{"compound": "orthorhombic Rb2 Se5", "space_group": "P2_12_12_1, #19", "method": "r2SCAN+rVV10", "average Bader charge of Rb [e]": 0.81, "average Bader charge of Se [e]": -0.32}
{"compound": "Mo2Cu3Ga8", "space_group": "I-43d", "system": "(110) surface, ending in Ga over CuGa2 and, on the other side, ending in Mo over CuGa2", "method": "r2SCAN meta-GGA", "mean surface energy γ [J/m2]": 1.46, "average tensile surface stress (τ_11 + τ_22)/2 [N/m]": 1.4}
{"compound": "Er2MgSe4 spinel", "system": "substitutional zirconium impurity at the erbium site (ZrEr)", "method": "r2SCAN+rVV10 with HSE06 band edges", "remark": "further charges may be stable", "number of unpaired electrons outside 4f shells in charge state +1": 0.00, "number of unpaired electrons outside 4f shells in charge state 0": 1}
{"compound": "rhombohedral Cu2 Ru1 Y4 Zn1", "space_group": "R-3m, #166", "method": "r2SCAN meta-GGA", "number of electrons in occupied 4d states per Y atom": 2.3, "centroid of the occupied Y 4d PDOS (E_F = 0) [eV]": -1.90, "number of electrons in occupied 4d states per Ru atom": 7.6, "centroid of the occupied Ru 4d PDOS (E_F = 0) [eV]": -1.71, "number of electrons in occupied 3d states per Cu atom": 9.7, "centroid of the occupied Cu 3d PDOS (E_F = 0) [eV]": -3.08}
{"compound": "monoclinic As2 In1 Sc6 Te3", "space_group": "C2/m, #12", "method": "r2SCAN meta-GGA", "number of electrons in occupied 3d states per Sc atom": 1.8, "centroid of the occupied Sc 3d PDOS (E_F = 0) [eV]": -2.58, "number of electrons in occupied 5s states per In atom": 1.3, "centroid of the occupied In 5s PDOS (E_F = 0) [eV]": -5.66, "number of electrons in occupied 5p states per In atom": 2.7, "centroid of the occupied In 5p PDOS (E_F = 0) [eV]": -1.51}
{"compound": "tetragonal O4 Sr1 W1", "space_group": "P4/nbm, #125", "system": "native oxygen interstitial (O_i), in the growth that favours it most", "method": "r2SCAN with HSE06 band edges", "remark": "further charges may be stable", "defect formation energy E^f for a mid-gap Fermi level [eV]": 2.77}
{"compound": "hexagonal S1 Sb3 Ti5", "space_group": "P6_3/mcm, #193", "method": "r2SCAN meta-GGA", "(ρλ)_max (worst transport axis) [×10⁻¹⁶ Ω m²]": 29.0}
{"compound": "RbKHF", "space_group": "R3m", "method": "HSE06 hybrid DFT", "computed band gap [eV]": 4.52}
{"compound": "rhombohedral B1 Br2 Cs1 Mg1 O3 Zn1", "space_group": "R3, #146", "method": "SevenNet-l3i5 (machine-learned potential)", "volume [Å³/atom]": 26.6}
{"compound": "PtGe2O5", "space_group": "Pnma", "method": "HSE06 hybrid DFT", "volume [Å³/atom]": 17.0}
{"compound": "rhombohedral Ba2 Eu1 O8 V2", "space_group": "R-3m, #166", "method": "r2SCAN meta-GGA", "average Bader charge of Ba [e]": 1.62, "average Bader charge of Eu [e]": 1.74, "average Bader charge of V [e]": 2.22, "average Bader charge of O [e]": -1.18}
{"compound": "tetragonal Cu2 O2 Sr1(101)", "space_group": "I4_1/amd, #141", "system": "half a plane of Cu termination above SrO", "method": "r2SCAN meta-GGA", "E_surf [J/m2]": 1.04}
{"compound": "orthorhombic In2 La2 Si1", "space_group": "Cmcm, #63", "method": "r2SCAN meta-GGA", "N(E_F) [per eV per atom]": 0.42}
{"compound": "monoclinic Nb1 Ta2 Te6", "space_group": "C2/m, #12", "method": "r2SCAN+rVV10", "(ρλ)_max (worst transport axis) [×10⁻¹⁶ Ω m²]": 101}
{"compound": "monoclinic Li5 O4 Y1", "space_group": "C2/m, #12", "method": "r2SCAN meta-GGA", "remark": "without LO-TO splitting", "maximum zone-center phonon frequency (no LO-TO splitting) [cm^-1]": 664}
{"compound": "triclinic Fe4 O9 Ti2", "space_group": "P1, #1", "method": "r2SCAN+U", "shortest Ti–O bond length [Å]": 1.83, "shortest Fe–O bond length [Å]": 1.93}
{"compound": "rhombohedral Ce1 La3 O6", "space_group": "R-3, #148", "method": "r2SCAN+U", "incompressibility [GPa]": 119}
{"compound": "orthorhombic O5 Si1 Zn2", "space_group": "Imm2, #44", "system": "at 600 K", "method": "r2SCAN meta-GGA", "lattice component of thermal conductivity (κ_l) [W m⁻¹ K⁻¹]": 1.9, "κ_L (isotopically pure) [W m⁻¹ K⁻¹]": 1.9, "lattice thermal conductivity at a crystallite size of 100 nm [W m⁻¹ K⁻¹]": 1.5, "lattice contribution to the thermal diffusivity [mm²/s]": 0.70, "volumetric heat capacity at constant volume [MJ/(m³ K)]": 2.72, "heat-capacity-weighted anharmonic phonon linewidth as a percentage of frequency": 8.0}
{"compound": "triclinic Cr1 H2 Np1 O6", "space_group": "P-1, #2", "method": "r2SCAN+U", "absolute local spin moment on Cr including SOC [μB]": 2.35, "absolute local spin moment on Np including SOC [μB]": 0.25, "total m_s (with SOC) [μB per formula unit]": 2.98}
{"compound": "monoclinic Co1 O2(001)", "space_group": "C2/m, #12", "system": "O termination above Co", "method": "r2SCAN+U+rVV10", "outward relaxation of surface O atoms relative to the slab center [Å]": 0.02}
{"compound": "tetragonal Mo1 Pd4 W1", "space_group": "P4/mmm, #123", "method": "r2SCAN meta-GGA", "density of states N(E) averaged over approximately E_F ± 0.2 eV [states/eV per atom]": 0.715, "Drude ħω_p (rms average over x, y and z) [eV]": 6.659, "in-plane Drude plasma frequency [eV]": 7.252, "bare c-axis plasma frequency ω_p,c [eV]": 5.277, "product of resistivity and electron mean free path, averaged over directions [10⁻¹⁶ Ω m²]": 6.966, "basal-plane ρλ [10⁻¹⁶ Ω m²]": 5.849}
{"compound": "trigonal Al8 La1 Sc3", "space_group": "P3m1, #156", "method": "r2SCAN meta-GGA", "(ρλ)_max (worst transport axis) [×10⁻¹⁶ Ω m²]": 18.4}
{"compound": "hexagonal Ge3 La2 Pt1(21-31)", "space_group": "P6/mmm, #191", "method": "r2SCAN meta-GGA", "E_surf [J/m2]": 1.06}
{"compound": "trigonal Ba1 Ge1 Ir1 O6", "space_group": "P312, #149", "system": "at 600 K", "method": "r2SCAN meta-GGA", "cubic anharmonic force as a percentage of the harmonic force at classical thermal displacements": 20, "percentage contribution of four-phonon processes to the scattering of heat-carrying phonons": 11, "tunnelling contribution as a percentage of thermal conductivity": 10}
{"compound": "delta-SrSiO3", "system": "native silicon interstitial (Si_i)", "method": "HSE06 hybrid DFT", "remark": "further charges may be stable", "trap level E_t − E_v (4+/2+) [eV]": 2.63, "trap depth E_c − E_t (4+/2+) [eV]": 3.56, "trap level E_t − E_v (2+/0) [eV]": 4.05, "trap depth E_c − E_t (2+/0) [eV]": 2.14, "trap level E_t − E_v (0/-) [eV]": 4.58, "trap depth E_c − E_t (0/-) [eV]": 1.61}
{"compound": "triclinic C7H5Cl2NO2", "space_group": "P-1, #2", "system": "on the lattice of C7H5Br2NO2", "method": "HSE06+D3(BJ)", "computed band gap [eV]": 3.83}
{"compound": "orthorhombic Br3 Fe1 Tl1(011)", "space_group": "Pnma, #62", "method": "r2SCAN+rVV10", "E_surf [J/m2]": 0.31}
{"compound": "monoclinic C1 N2 Na2", "space_group": "C2/m, #12", "system": "+2% biaxial strain in the (001) plane", "method": "GGA-PBEsol", "orientationally averaged effective hole mass (harmonic average) [mₑ]": 2.861, "elastic strain energy [meV atom⁻¹]": 2.217, "mean in-plane stress σ_∥ (positive = tensile) [GPa]": 1.407}
{"compound": "C26H17F2NO4", "space_group": "P-1", "system": "at 4 GPa", "method": "rVV10", "lowest optical phonon frequency at Γ (imaginary shown as negative) [cm^-1]": 37.38}
{"compound": "triclinic C8H6Cl2LiN2O5", "space_group": "P-1, #2", "method": "r2SCAN+rVV10", "formation enthalpy [eV atom⁻¹]": -0.54}
{"compound": "SiC(110) [F-43m] covered by Cu3Al(100)", "method": "r2SCAN+rVV10", "minimum atom–atom distance between film and substrate [Å]": 1.98, "interfacial dipole [eV]": -0.06}
{"compound": "triclinic K1 Mn1 O8 Se2", "space_group": "P-1, #2", "method": "HSE06 hybrid DFT", "computed band gap [eV]": 3.14}